Calculated properties

According to r2SCAN meta-GGA, Zr$_4$Fe$_2$Al$_5$ in P2/m has a unit cell volume of 199.3 Å³ and a number of atoms in the cell of 11.
At the GFN1-xTB (tight binding) level, Mo4SSe6Te in Pm (remark: doubtful: it relaxed to a cell whose proportions differ from the given one's by over 8%) shows a conventional cell volume (12 atoms) of 237.9 Å³.
At the DFT-LDA level, HSbSe2 in C2/m shows a cell volume (Z = 4) of 342.6 Å³ and a volume per atom of 21.41 Å³.
According to WC, Cs2KInCl6 in Fm-3m has a unit cell volume (40 atoms) of 1298 Å³.
At the PET-OMat-S (machine-learned potential) level, NiIn$_2$SnBi in P3m1 shows a volume of the unit cell of 127.5 Å³ and a number of formula units Z of 1.
At the MACE-MPA-0 (machine-learned potential) level, Sc2NiPd in P4/mmm shows a cell volume (Z = 1) of 67.99 Å³.
At the DFT (PBEsol) level, Sn3As2Se5S in P1 shows a unit-cell volume of 295.0 Å³ and a number of atoms in the cell of 11.
At the r2SCAN meta-GGA level, NiCu$_3$Al in Cm shows a unit cell volume of 119.2 Å³ and a number of formula units Z of 2.
According to r2SCAN meta-GGA, Zr$_6$NS$_5$O$_{21}$F$_{15}$ in P1 has a cell volume V of 822.2 Å³ and a number of formula units Z of 1.
At the DFT (PBEsol) level, bct Sn in I4/mmm shows a cell volume (2 atoms) of 52.09 Å³.
According to DFT (PBEsol), Pt$_2$GeSi in Pm has a volume of the conventional unit cell of 248.7 Å³ and a number of formula units Z of 4.
At the DFT (PBEsol) level, Co$_3$SeSn$_2$O in R3m shows a cell volume V (hexagonal axes) of 306.4 Å³, a number of formula units Z of 3 and a volume per atom of 14.59 Å³.
According to r2SCANh, Lu$_2$Ge$_2$O$_7$ in Fdd2 has a cell volume (Z = 8) of 1173 Å³.
At the r2SCAN+rVV10 level, C14H13Cl2NO4 in P-1 shows a unit-cell volume of 691.6 Å³ and a number of formula units Z of 2.
According to r2SCAN+U, Li$_3$CrF$_6$ in R3 has a unit cell volume (hexagonal axes, Z = 3) of 290.7 Å³.
At the r2SCAN meta-GGA level, TiBeSi in Pnma shows a cell volume V (Z = 4) of 147.2 Å³ and a volume per atom of 12.27 Å³.
According to r2SCAN meta-GGA, GaP has a unit cell volume of 164.5 Å³ and a number of atoms in the cell of 8.
At the mBEEF level, Cd$_6$Rh$_2$Pt in P$\bar{3}$m1 shows a conventional cell volume (9 atoms) of 160.2 Å³.
According to r2SCAN+rVV10, TlBa$_2$I$_5$ in I4/mcm has a volume of the conventional unit cell of 1329 Å³, a number of atoms in the cell of 32 and a volume per atom of 41.52 Å³.
At the r2SCAN meta-GGA level, Zn$_2$HfGeO$_6$ in R3 shows a cell volume V (hexagonal axes) of 319.5 Å³ and a number of formula units Z of 3.
At the r2SCAN+rVV10 level, CoPt$_2$Hf$_3$Se$_{12}$ in P$\bar{3}$1m shows a unit-cell volume (Z = 1) of 403.9 Å³ and a volume per atom of 22.44 Å³.
According to r2SCAN+D3(BJ), Ag3BiSe4 in I-42m has a volume of the unit cell of 445.4 Å³, a number of atoms in the cell of 16 and a volume per atom of 27.83 Å³.
At the r2SCAN+rVV10 level, KIn9As8Te2 in I-4m2 shows a cell volume (Z = 2) of 1185 Å³ and a volume per atom of 29.63 Å³.
According to DFT (PBEsol), Ga$_2$SbTe$_4$ in I4/m has a volume of the conventional unit cell (14 atoms) of 417.7 Å³.
According to HSE12s, CaMgLi in I4mm has a cell volume (Z = 2) of 169.1 Å³ and a volume per atom of 28.18 Å³.
At the HSE06 hybrid DFT level, ZrSSe in Pnma shows a volume of the conventional unit cell of 259.0 Å³ and a number of formula units Z of 4.
At the r2SCAN+D3(BJ) level, Al2Si in P-3m1 shows a unit cell volume (3 atoms) of 54.81 Å³.
According to MACE-MPA-0 (machine-learned potential), CaMg$_2$Hf$_9$O$_3$ in P$\bar{3}$m1 has a volume of the unit cell (Z = 1) of 273.7 Å³.
According to PBE+D3(BJ), HfSSe in Cm has a volume of the conventional unit cell (18 atoms) of 414.0 Å³ and a volume per atom of 23.00 Å³.
At the DFT-LDA level, Cd$_2$GeTe$_4$ in I$\bar{4}$ shows a unit cell volume of 434.2 Å³ and a number of formula units Z of 2.
At the r2SCAN meta-GGA level, Sr$_2$PtAu$_2$ in C2/m shows a unit cell volume of 533.0 Å³ and a number of atoms in the cell of 20.
According to r2SCAN meta-GGA, Lu$_3$As$_5$O$_{12}$ in R3 has a cell volume V (hexagonal axes, 120 atoms) of 1704 Å³.